Calculated properties

According to r²SCAN+rVV10, the (102) facet of monoclinic AgSbS2 [C2/c] (against: InP) has a surface semilocal ionization energy of 5.63 eV and a surface electron affinity χ from a semilocal functional of 4.15 eV. At the r2SCAN level, Pr4Ni25 [P6/mmm] shows a cell volume per atom of 14.1 A^3/atom.